First-principles data

hexagonal LiCu2Al [P6_3/mmc] was studied in r²SCAN, where its cell volume equals 109.9 Å³ and its number of atoms in the cell equals 8. cubic Ta4Pt4AlIn3 [P-43m] was studied in GGA-PBEsol, where its cell volume (12 atoms) equals 232.2 Å³. WSSe [Cm] was studied in PET-OMAD-S+D3(BJ) (machine-learned potential), where its cell volume (Z = 4) equals 213.0 Å³. Within GGA-PBEsol, HfZr2Se6 [Immm] is found to have a cell volume (Z = 2) of 405.4 Å³. Within r²SCAN, tetragonal YPtAl6 [P4/mmm] is found to have a cell volume (8 atoms) of 150.4 Å³ and a volume per atom of 18.80 Å³. orthorhombic Sr2CdUS5 [Cmc2_1] was studied in r2SCAN+rVV10, where its cell volume equals 883.4 Å³ and its number of atoms in the cell equals 36. Within r²SCAN, monoclinic Ag2SnF8 [C2/m] is found to have a cell volume of 308.2 Å³ and a number of formula units Z of 2. monoclinic tetraphosphorus nonasulfide [P2_1/c] was studied in PET-OMAD-S+D3(BJ) (machine-learned potential), where its cell volume equals 1146 Å³ and its number of atoms in the cell equals 52. Within LDA, hexagonal indium nitride [P6_3/mmc] is found to have a cell volume of 50.01 Å³, a number of atoms in the cell of 4 and a volume per atom of 12.50 Å³. Fe6PtNi [P4/mmm] was studied in vdW-DF-cx, where its cell volume (8 atoms) equals 96.28 Å³ and its volume per atom equals 12.04 Å³. hexagonal gallium nitride was studied in GGA-PBEsol, where its cell volume (4 atoms) equals 45.49 Å³. rhombohedral B4AlNP4 [R3m] was studied in SevenNet-0 (machine-learned potential), where its cell volume (hexagonal axes, Z = 3) equals 344.8 Å³.